Computed values

rhombohedral Ca2Al3Ge [R-3m]; r²SCAN; bulk modulus: 62 GPa
hexagonal RbAs4O6I [P6/mmm]; r2SCAN+rVV10; electrons per atom (filled shells, Rb 4p): 6.0; band centre from the valence band top (filled shells, Rb 4p): -9.53 eV; electrons per atom (filled shells, As 4s): 1.4; band centre from the valence band top (filled shells, As 4s): -7.94 eV; electrons per atom (filled shells, As 4p): 1.8; band centre from the valence band top (filled shells, As 4p): -4.92 eV
trigonal Ba3TeSe2 [P-3m1]; r2SCAN+rVV10; bulk over shear modulus: 1.73; longitudinal sound speed: 3.63 km/s; transverse sound speed: 2.08 km/s; mean sound speed: 2.31 km/s; Debye temperature: 204 K; minimum lattice thermal conductivity: 0.38 W/(m K)
orthorhombic Li2Cu7V3Te12 [Cmm2]; r2SCANh; magnetic moment: 0.00 μB/atom